Simulation summary

ordered Zr$_{0.5}$Ti$_{0.5}$Br$_{2}$ (space group Cm, monoclinic) by r2SCAN+U+rVV10 -> monolayer thickness between outermost atomic centers 3.96 angstrom, layer strain upon isolation from the bulk 0.0 %, bulk interlayer spacing 6.83 angstrom, minimum interatomic separation between neighbouring layers 3.80 angstrom
NaC$_{6}$O$_{2}$Br$_{4}$ (space group P2$_{1}$/c, monoclinic) by r2SCAN+rVV10 -> monolayer thickness between outermost atomic centers 5.48 angstrom, bulk interlayer spacing 7.61 angstrom, minimum interatomic separation between neighbouring layers 3.72 angstrom
AgAu$_{2}$F$_{12}$ (space group P$\bar{1}$, triclinic) by r2SCAN+rVV10 -> monolayer thickness between outermost atomic centers 7.29 angstrom, bulk interlayer spacing 8.07 angstrom, minimum interatomic separation between neighbouring layers 2.77 angstrom
Sr2CuSi (space group R3m) by r2SCAN+rVV10 -> monolayer thickness between outermost atomic centers 3.92 angstrom, layer strain upon isolation from the bulk 1.9 %, bulk interlayer spacing 8.15 angstrom, minimum interatomic separation between neighbouring layers 4.68 angstrom